First-principles data

When niobium on the molybdenum site neighboring fluorine on the sulfur site in molybdenite (molybdenum disulphide) (space group #194) is calculated with HSE06, the total magnetic moment in charge state 0 is 0 μB and the total magnetic moment in charge state -1 is 1 μB. When Nb5Re (space group #65) is calculated with r2SCAN, the rigidity modulus is 51 GPa and the elastic modulus (E) is 140 GPa. We ran r2SCAN+DMFT at 600 K with a fixed double counting, paramagnetic on hexagonal MnNiGa (space group #194) and found that its calculated paramagnetic-phase band gap from dynamical mean-field theory is 0.0 eV, its max. local √⟨m_z²⟩ (DMFT) is 3.49 μB and its maximum persistent local moment μ_loc (one Cartesian component, paramagnetic DMFT) is 3.26 μB. When Hf2C (space group #164) (on the lattice of Ta2C) is calculated with BEEF-vdW, the N(E) within ~0.2 eV of EF is 0.541 states/eV per atom and the average band velocity magnitude at EF is 3.569 10⁵ m/s. We ran r2SCAN on Sr2SnRuO6 (space group #12) and found that its V/N is 12.8 A^3/atom. We ran HSE06 on LiV3O6 (space group #1) and found that its largest magnitude of the magnetisation integrated over one V-centred atomic sphere is 1.48 μB. We ran r2SCAN with HSE06 band edges on lithium in an interstitial position in B8 barium monoxide (in the growth that favours it most) and found that its formation energy at the VBM for charge state +1 is -1.45 eV and its formation energy at the VBM for charge state 0 is 2.34 eV. We ran r2SCAN+rVV10 on La4PTe3 (space group #139) (remark: metallic, and in good metals electrons carry most of the heat) and found that its K/μ is 2.00, its longitudinal speed of sound is 4.11 km/s, its shear wave velocity is 2.25 km/s, its mean sound speed is 2.51 km/s, its Debye temperature is 234 K and its κL,min is 0.47 W/mK. We ran r2SCAN+rVV10 on NiCu2Al2 (space group #160) and found that its N(E) within ~0.4 eV of EF is 0.477 states/eV per atom. We ran HSE06 + SOC on hole-type charge carriers in C8HCsN4O2 (space group #2) and found that its Seebeck coefficient α for a doping density of 1e+18/cm³ at 300 K is 682 μV K⁻¹, its Seebeck coefficient α for a doping density of 1e+19/cm³ at 300 K is 484 μV K⁻¹, its Seebeck coefficient α for a doping density of 1e+20/cm³ at 300 K is 287 μV K⁻¹ and its Seebeck coefficient α for a doping density of 1e+21/cm³ at 300 K is 102 μV K⁻¹. We ran r2SCAN on Mg2PtAu (space group #123) and found that its Im ε_inter at ħω = 0.5 eV is 53, its Im ε_inter at ħω = 0.75 eV is 39, its Im ε_inter at ħω = 1 eV is 37, its Im ε_inter at ħω = 1.25 eV is 37, its Im ε_inter at ħω = 1.5 eV is 30 and its Im ε_inter at ħω = 2 eV is 14. When SrCaAg3 (space group Cmcm) is calculated with r2SCAN, the 44 component of the elastic stiffness tensor in Voigt notation is 18.7 GPa, the 55 component of the elastic stiffness tensor in Voigt notation is 21.7 GPa and the 66 component of the elastic stiffness tensor in Voigt notation is 16.5 GPa.